Simulation summary

With DFT (r2SCAN), we obtain for tetragonal AlInRh$_4$Fe$_2$ [P4/mmm] a total magnetic moment per atom of 1.12 μ_B/atom. Calculations on hexagonal CoFe$_2$ (11$\bar{2}$0) [P$\bar{6}$m2] (4.9 Å thick film) with hybrid DFT (HSE06) yield a total magnetic moment per atom of 2.68 μ_B/atom. With DFT-PBEsol, we obtain for rhombohedral Fe$_9$Hf$_2$Sc [R$\bar{3}$m] (+3% equibiaxial strain in (0001)) a total magnetic moment per atom of 1.19 μ_B/atom. With DFT (r2SCAN), we obtain for monoclinic Ti$_2$Hf$_2$C$_3$ [C2/m] a total magnetic moment per atom of 0.00 μ_B/atom.